Simulation summary

- Mg2SSe in I-42d: LDA volume of the unit cell 375.8 Å³, number of formula units Z 4
- Sr2TlInBrCl5 in P1, triclinic: PBEsol unit cell volume 334.4 Å³, number of formula units Z 1
- Cu2SbPS8 in C2, monoclinic: r2SCAN+D4 volume of the conventional unit cell 599.3 Å³, number of formula units Z 2
- tetragonal hafnium(IV) oxide: r2SCAN unit cell volume 65.54 Å³, number of atoms in the cell 6
- Zr2Sn3S2Se8 in P3m1, trigonal: r2SCAN+D3(BJ) unit-cell volume 380.3 Å³, number of formula units Z 1
- Pb2SeTe in P4/mmm, tetragonal: PET-MAD-S 1.6 (machine-learned potential) cell volume V 130.1 Å³, number of formula units Z 1, volume per atom 32.53 Å³
- LaCu2Ga3 in P6/mmm, hexagonal: OFR2 cell volume V 101.0 Å³, number of atoms in the cell 6, volume per atom 16.84 Å³
- NaAlO2 in Pna21: r2SCAN+rVV10 conventional cell volume 194.6 Å³, number of atoms in the cell 16, volume per atom 12.16 Å³
- MgZn4S3Se2 in R3m, rhombohedral: OFR2 volume of the unit cell (hexagonal axes) 630.7 Å³, number of formula units Z 3
- bismuth antimonate (BiSbO4) in P-1, triclinic: r2SCAN conventional cell volume (24 atoms) 322.6 Å³
- Ca3InSn2 in P4/mmm: r2SCAN volume of the unit cell 170.5 Å³, number of formula units Z 1
- Sr2CaAg in P4mm, tetragonal: r2SCAN unit cell volume (4 atoms) 156.0 Å³
- PbCd6HgSe8 in Pm, monoclinic: PBEsol conventional cell volume (16 atoms) 471.6 Å³
- paraelectric lithium metaniobate: MACE-MPA-0+D3(BJ) (machine-learned potential) unit cell volume (hexagonal axes) 327.3 Å³, number of formula units Z 6, volume per atom 10.91 Å³
- FeRuZnGe in I4/mmm: PBE volume of the unit cell (16 atoms) 212.5 Å³
- Ti4PdPt3Ge4 in P-43m, cubic: r2SCAN unit cell volume (12 atoms) 209.6 Å³
- Sc4SbTeS2 in P2/m, monoclinic: PBEsol unit-cell volume (Z = 1) 163.3 Å³
- CaPbTi2O6 in P4/mmm, tetragonal: r2SCAN unit cell volume (Z = 1) 118.1 Å³, volume per atom 11.81 Å³
- ZnIn2SnO6 in P-6m2, hexagonal: PET-OMAD-S (machine-learned potential) unit cell volume 126.7 Å³, number of atoms in the cell 10
- Ca32Ti7MoN32 in P1, triclinic: PBEsol unit-cell volume (Z = 1) 1110 Å³, volume per atom 15.41 Å³
- ZrRuSn in P-62m, hexagonal: r2SCAN unit cell volume 168.7 Å³, number of formula units Z 3
- Zr2NiP in P21/m, monoclinic: PBE unit cell volume 134.5 Å³, number of formula units Z 2
- UNiSb in P63/mmc, hexagonal: LDA (remark: doubtful: this method may have relaxed the cell to another structure than the given one) unit cell volume 105.8 Å³, number of atoms in the cell 6, volume per atom 17.63 Å³
- ordered In0.5Al0.5P in I-42d, tetragonal: MS-PBEl conventional cell volume (16 atoms) 372.1 Å³
- Pb6CdTeO10 in C2221, orthorhombic: r2SCAN cell volume V (72 atoms) 1225 Å³
- Cs2TaOBr4Cl in I4mm, tetragonal: r2SCAN unit-cell volume (Z = 2) 610.4 Å³
- RbCrS2 in R3m: PBEsol unit cell volume (hexagonal axes) 249.1 Å³, number of formula units Z 3
- TiTaAg2 in P2/m: r2SCAN+rVV10 unit cell volume 67.93 Å³, number of formula units Z 1
- Ni3Zn3Ge in R-3m, rhombohedral: PBEsol unit cell volume (hexagonal axes, 21 atoms) 269.8 Å³
- Sr3FeNb2O9 in P-3m1, trigonal: MACE-MPA-0 (machine-learned potential) volume of the unit cell 203.2 Å³, number of atoms in the cell 15
- Rb2PtF4Cl2 in I4/mmm, tetragonal: r2SCAN-L volume of the unit cell 360.3 Å³, number of formula units Z 2, volume per atom 20.02 Å³
- Sn4GePb3 in Pmm2, orthorhombic: r2SCAN+SOC unit cell volume (8 atoms) 288.2 Å³, volume per atom 36.02 Å³